DFT results

[a learned potential, harmonic, on a structure that the potential relaxed and DFT didn't] IrGa2 (space group #225): MLIP ratio of the top to the bottom of the first phonon gap (1 if gapless) = 1, MLIP zero-point energy E_ZPE = 26.3 meV/atom, MLIP vibrational entropy S_vib at 298 K = 114.6 J/(mol K)
[PET-MAD, harmonic, on a structure that the potential relaxed and DFT didn't] Ti2Ni3As4 (space group #11): MLIP ratio of the top to the bottom of the first phonon gap (1 if gapless) = 1, MLIP zero-point energy E_ZPE = 34.7 meV/atom, MLIP vibrational entropy S_vib at 298 K = 270.9 J/(mol K)
[a learned potential, harmonic, on a structure that the potential relaxed and DFT didn't] Dy2Pd2Ga (space group #71): MLIP ratio of the top to the bottom of the first phonon gap (1 if gapless) = 1.05, MLIP zero-point energy E_ZPE = 20.6 meV/atom, MLIP vibrational entropy S_vib at 298 K = 215.0 J/(mol K)
[PET-OMat, harmonic, on a structure that the potential relaxed and DFT didn't] RbSmGaH7 (space group #2): MLIP ratio of the top to the bottom of the first phonon gap (1 if gapless) = 1.06, MLIP zero-point energy E_ZPE = 126.4 meV/atom, MLIP vibrational entropy S_vib at 298 K = 200 J/(mol K)